First-principles data

When the neutral point defect V_O (4-fold site) in CuGaGe2O6 in R3 (40-atom cell, from the pure elements) is calculated with PBE+D3 (remark: doubtful: it includes the strain energy of another functional's geometry), the formation energy E_f is 2.67 eV.